Simulation summary

| crystal | symmetry | case | theory | remark | result |
|---|---|---|---|---|---|
| Rb2BaHgF8 | P2/m | - | r2SCAN shifted to the HSE06 gap | - | refractive index in the long-wavelength limit 1.79; high-frequency dielectric constant ε_∞ 3.19; real part of the complex refractive index at 589 nm 1.39; Δn(λ → ∞) 0.235; birefringence (λ = 589 nm) 0.931; direct absorption edge (α = 1 μm⁻¹) 1.74 eV |
| LuPd (100)/TiO2 (100) [P4_2/mnm] junction | - | - | r2SCAN+rVV10 | this method failed a lab check: work of separation | work of interfacial separation 2.75 J/m2 |
| Zn9Ag2Pd | P-1 | - | r²SCAN | - | calculated band gap 0.0 eV |
| Ca2ZnPN | P21/m | electrons | HSE06 + SOC | - | Seebeck coefficient (1e+18 cm⁻³ doping, 300 K) -610 μV K⁻¹; Seebeck coefficient (1e+19 cm⁻³ doping, 300 K) -412 μV K⁻¹; Seebeck coefficient (1e+20 cm⁻³ doping, 300 K) -222 μV K⁻¹; Seebeck coefficient (1e+21 cm⁻³ doping, 300 K) -77 μV K⁻¹ |
| RhSi (100)/TaC (100) junction | - | - | r2SCAN+rVV10 | - | work of interfacial separation 2.59 J/m2; shortest distance across the interface 2.09 Å; Φ(film) − Φ(substrate) 1.06 eV |
| TiInCu3Se4 | P2_1/m | - | r²SCAN | - | effective hole mass parallel to b 0.52 m0; a-axis hole effective mass 0.77 m0; effective hole mass along the ab-plane normal 10 m0 |
| Rb6HgSe4 | P63mc | - | r2SCAN and r2SCAN+rVV10 | signs depend on the cell's orientation | linear EO (Pockels) coefficient r33 -2.36 pm/V; linear EO (Pockels) coefficient r13 -0.34 pm/V; linear EO (Pockels) coefficient r51 0.22 pm/V |
| Al2Si2O7 | C2/c | - | diffusion Monte Carlo on cohesion (with LDA's fixed nodes, against r2SCAN) | - | DMC correction to the cohesive energy 0.01 eV atom⁻¹ |